Simulation summary

| compound | space group | method | result |
|---|---|---|---|
| C51H33Cl3O4S4 | No. 1 | HSE06+D3 | theoretical direct band gap 3.541 eV; reciprocal of the direction-averaged inverse hole effective mass 4.075 m_0 |
| In0.375Ga0.625As0.75P0.25–InAlAs (In content 75%) heterointerface on a (001) InP substrate | - | HSE06 + SOC | conduction band discontinuity ΔE_c (positive if higher in In0.75Al0.25As) 0.038 eV; valence band discontinuity ΔE_v (positive if higher in In0.375Ga0.625As0.75P0.25) 0.068 eV; theoretical band gap of In0.375Ga0.625As0.75P0.25 0.772 eV; theoretical band gap of In0.75Al0.25As 0.878 eV |
| Sc5Re24 | I-43m | r²SCAN | shear modulus 115 GPa; modulus of elasticity 307 GPa; ν 0.33; crystal density 17.1 g/cm³; bulk modulus under hydrostatic loading 301 GPa; universal anisotropy factor A_U 0.33 |
| SnVSe4 | No. 12 | r2SCAN+rVV10 | average atomic basin volume of tin from Bader analysis 16.6 Å^3; average atomic basin volume of vanadium from Bader analysis 10.3 Å^3; average atomic basin volume of selenium from Bader analysis 28.1 Å^3 |